DFT (r2SCAN) gives tetragonal AuPt6Rh (space group No. 123) a Rh-4d N(EF) per eV per Rh atom of 1.21, a Pt-5d N(EF) per eV per Pt atom of 1.02 and an Au-5d N(EF) per eV per Au atom of 0.29.
DFT (r2SCAN) predicts that orthorhombic PtPdGe2 (space group No. 26) has a Pd-4d N(EF) per eV per Pd atom of 0.17, a Pt-5d N(EF) per eV per Pt atom of 0.22, a Ge-4s N(EF) per eV per Ge atom of 0.079 and a Ge-4p N(EF) per eV per Ge atom of 0.21.
DFT (r2SCAN) predicts that cubic ZnRhCoNb (space group No. 216) has a Nb-4d N(EF) per eV per Nb atom of 0.60, a Co-3d N(EF) per eV per Co atom of 0.29, a Rh-4d N(EF) per eV per Rh atom of 0.36 and a Zn-3d N(EF) per eV per Zn atom of 0.008.
DFT (r2SCAN) gives tetragonal Al2ZnPt2 (space group No. 127) a Pt-5d N(EF) per eV per Pt atom of 0.17, a Zn-3d N(EF) per eV per Zn atom of 0.007 and an Al-3p N(EF) per eV per Al atom of 0.20.